Calculated properties

* Mn₃Ca₈N₈ in C2/m, #12: r²SCAN V/N 16.1 Å3/atom
* MoNbTi in Fmm2, #42: r2SCAN+rVV10 V/N 16.6 Å3/atom
* Ni₂CoMoSi₅ in Imm2, #44: r²SCAN V/N 13.3 Å3/atom
* Fe₄Nb₄TaSi₄ in I4/m, #87: r²SCAN V/N 14.4 Å3/atom